crystal, space group, theory, remark, unit-cell volume [Å³], number of formula units Z
Mn5MgSSe5, Cm, r2SCAN meta-GGA, not the ground state, 479.5, 2